DFT results

Q: What does r2SCAN+U give for MgCrP₂O₇ in C2?
A: The n(Cr 3d) per atom summed over filled states is 4.4, the Cr 3d-band center vs. VBM (occupied states) is -1.35 eV, the n(P 3p) per atom summed over filled states is 0.9, the P 3p-band center vs. VBM (occupied states) is -7.35 eV, the n(O 2p) per atom summed over filled states is 4.9 and the O 2p-band center vs. VBM (occupied states) is -5.17 eV.

Task: estimate the r2SCAN result for Gd₂Mo₂C₃ in C2/m.
Answer: largest local spin moment inside an integration sphere 6.96 μ_B

Q: What does r2SCAN give for TiV₃W₂ in P-3m1?
A: The N(E_F) is 0.52 per eV per atom.

Task: estimate the HSE06+D3(BJ) result for TeAsCl in P3m1.
Answer: calculated E_g (direct) 1.658 eV and hole conductivity effective mass (directional harmonic mean) 0.783 m0

Task: estimate the r2SCAN result for CsZn₂HP₂O₈ in Cmce.
Answer: electric field gradient V_zz at Cs -3.33 ×10²¹ V/m², asymmetry parameter η of the Cs EFG tensor 0.50, magnitude of the Cs quadrupole coupling constant 0.276 MHz, max. NQR freq. (Cs) 0.058 MHz, electric field gradient V_zz at Zn -1.53 ×10²¹ V/m² and asymmetry parameter η of the Zn EFG tensor 0.36

Q: What does HSE06 give for the point defect V_{Cu} in lanthanum copper oxyselenide in P4/nmm?
A: The acceptor ionization energy (0/-) is 0.04 eV and the charge-state transition level (0/-) under the CBM is 2.68 eV.

Task: estimate the r2SCAN result for YNiRu₂Ga₄ in R-3m.
Answer: R(450 nm) 55 %, R(550 nm) 54 %, R(633 nm) 56 % and R(650 nm) 57 %

Task: estimate the r2SCAN result for Gd₂Zn(SO₄)₂(TeO₃)₂ in P-1.
Answer: magnitude of the S quadrupole coupling constant 3.05 MHz and max. NQR freq. (S) 1.63 MHz

Q: What does LDA give for CuRuAl₂ in P4/mmm (3/3 superlattice)?
A: The DOS near E_F (about ±0.4 eV) is 0.435 states/eV per atom.

Q: What does HSE06+SOC give for FeSi₄P₄ in P1?
A: The intrinsic Seebeck coefficient at 900 K with DOS scattering is -530 μV/K.

Task: estimate the HSE06 result for CaLaFeWO₆ in P1.
Answer: calculated energy band gap 1.40 eV

Q: What does r2SCAN give for molybdenum borosilicide (T2)?
A: The plasma frequency ω_p is 4.67 eV, the rms Fermi velocity ⟨v_F²⟩^(1/2) is 4.33 ×10⁵ m/s, the ρ_0λ product is 10.4 ×10⁻¹⁶ Ω m², the min. plasma freq. is 4.51 eV, the largest principal value of ω_p is 4.96 eV and the best-axis ρλ is 8.91 ×10⁻¹⁶ Ω m².

Task: estimate the r2SCAN result for Tb2S3 in Pnma.
Answer: elastic constant C44 42.5 GPa, elastic constant C55 45.3 GPa and elastic constant C66 48.6 GPa

Task: estimate the r2SCAN result for YAu₃Al₂ in Cmmm.
Answer: elastic constant C44 56.0 GPa, elastic constant C55 47.7 GPa and elastic constant C66 48.2 GPa

Task: estimate the HSE06 result for CdHg2ZnTeS3 in Amm2.
Answer: calculated energy band gap 0.91 eV

Task: estimate the r2SCAN result for Ti₄PbC₃ in P6₃/mmc.
Answer: V/N 12.8 Å³ per atom